DFT results

We ran PBEsol on Ba2CaHf3O9 (No. 164) and found that its cell volume is 211.3 Å³ and its number of atoms in the cell is 15.
We ran PET-OMat-S (machine-learned potential) on InGa3Sc2N6 (No. 146) and found that its cell volume (hexagonal axes) is 484.4 Å³ and its number of formula units Z is 3.
We ran PET-MAD-S 1.6 (machine-learned potential) on NbSn2 (No. 140) and found that its cell volume (12 atoms) is 269.6 Å³.
We ran r²SCAN on HfFe5 (F-43m) and found that its cell volume (24 atoms) is 319.9 Å³.
When BaCaNi2Ru2Ge4 (C222) is calculated with HSEsol, the cell volume is 360.9 Å³ and the number of formula units Z is 2.
We ran r²SCAN on La6CoRhIn2 (No. 2) and found that its cell volume (Z = 1) is 315.4 Å³ and its volume per atom is 31.54 Å³.
We ran r²SCAN on Ca4ZrN3 (P21/m) and found that its cell volume (Z = 10) is 1562 Å³.
We ran r²SCAN on KLu2NbO6 (R3) and found that its cell volume (hexagonal axes, Z = 3) is 421.3 Å³ and its volume per atom is 14.04 Å³.
We ran r2SCAN+U on Mg3NiO4 (P4/mmm) and found that its cell volume (8 atoms) is 74.16 Å³ and its volume per atom is 9.270 Å³.
When Pd3InAs3 (No. 36) is calculated with r2SCAN+rVV10, the cell volume (Z = 8) is 1023 Å³ and the volume per atom is 18.26 Å³.
When RuPSe (No. 14) is calculated with PBEsol, the cell volume (12 atoms) is 192.7 Å³.
We ran r2SCAN+rVV10 on zirconyl oxalate (ZrO(C2O4)) (No. 2) and found that its cell volume (16 atoms) is 198.7 Å³.